Simulation summary

PBE predicts that La2FeAlO6 (P4/mmm) has a volume of the conventional unit cell of 112.6 Å³ and a number of formula units Z of 1.
PBE predicts that ScAlN2 (P-4m2) has a volume of the conventional unit cell (4 atoms) of 50.36 Å³.
r2SCAN predicts that RhTiRuSe4 (Cm) has a volume of the conventional unit cell of 258.7 Å³ and a number of formula units Z of 2.
PET-OMat-S (machine-learned potential) gives WC (F-43m) a volume of the conventional unit cell (8 atoms) of 103.9 Å³ and a volume per atom of 12.99 Å³.